Computed values

According to GW (G0W0 from HSE06), monoclinic bismuth bromide (No. 12) has a calculated Eg^dir of 4.216 eV.
At the HSEsol level, ZnGeF6 (P-31c) shows a calculated Eg^dir of 6.996 eV and a median optical transition energy of 16.55 eV.
According to HSE06 hybrid DFT, lonsdaleite (carbon) has a calculated Eg^dir of 6.359 eV and a total energy with respect to the C2/m structure of -197.0 meV atom⁻¹. Measurements on C (diamond, Fd-3m) find a smallest direct gap of 7.3 eV (Γ25'v to Γ15c).
According to HSE06+D3(BJ), orthorhombic SeO2Cl2 (No. 43) has a calculated Eg^dir of 4.350 eV.